triclinic strontium iridium oxide (SrIrO₃) (P1̄, no. 2) by hybrid DFT (HSE06) → calculated direct gap Eg^dir 0.74 eV
tetragonal barium copper gold phosphide (BaCuAuP) (P4/nmm, no. 129) by DFT (r2SCAN) → principal EFG component Vzz at the Ba site -7.06 ×10²¹ V/m², Ba quadrupolar asymmetry parameter ηQ 0.00, magnitude of the Ba quadrupole coupling constant 40.3 MHz, max. NQR freq. (Ba) 20.1 MHz, principal EFG component Vzz at the Cu site 1.51 ×10²¹ V/m², Cu quadrupolar asymmetry parameter ηQ 0.00
orthorhombic rubidium sodium indium arsenide (Rb₂NaInAs₂) (Ibam, no. 72) by r2SCAN+rVV10 → energy offset between the first and second valence bands 0.07 eV
cubic intermetallic Fe₅Co₂₄ (I4̄3m, no. 217) by DFT (r2SCAN) → shear modulus G 71 GPa, elastic modulus 192 GPa
monoclinic Na₂VCO₇P (P2₁, no. 4) by r2SCAN+U → V 3d electron count per atom (filled states) 3.1, VBM-referenced center of mass of the occupied V 3d partial DOS -2.15 eV, C 2p electron count per atom (filled states) 1.4, VBM-referenced center of mass of the occupied C 2p partial DOS -7.26 eV, P 3p electron count per atom (filled states) 1.0, VBM-referenced center of mass of the occupied P 3p partial DOS -6.68 eV
triclinic silver nickel fluoride (AgNiF₆) (P1̄, no. 2) by DFT (r2SCAN) → bulk modulus B 40 GPa
orthorhombic lithium barium silicide (Li₂BaSi) (Pmmn, no. 59), (001) face, outermost layer Ba, subsurface Si by DFT (r2SCAN) → outward displacement of the outermost Ba atoms relative to the slab centre -0.51 Å
Li2CN2 (R-3m) by MACE-MPA-0 (machine-learned potential) → heat of formation -0.74 eV per atom
C5H6O4Zn (P2/c) by r2SCAN+rVV10 → heat of formation -0.70 eV per atom
triclinic C₁₈H₁₂Br₂N₂Pd (P1̄, no. 2) by DFT (r2SCAN) → r2SCAN Eg w/o SOC 1.80 eV
wurtzite indium(III) phosphide (P6₃mc, no. 186) by r2SCAN and r2SCAN+rVV10 (remark: signs depend on the cell's orientation) → Pockels coefficient r33 -2.75 pm/V, Pockels coefficient r13 1.08 pm/V, Pockels coefficient r51 1.07 pm/V
Sb/AlP(001) Schottky contact by DFT (r2SCAN) → interface energy per unit area 0.92 J m-2